At the r2SCAN, on the structure from HSEsol, of the electrons alone, at long wavelengths level, rhombohedral Ga$_{4}$HgSb$_{4}$Te (R3m) shows an index of refraction computed with r²SCAN of 3.896 and a birefringence calculated with r²SCAN of 0.017.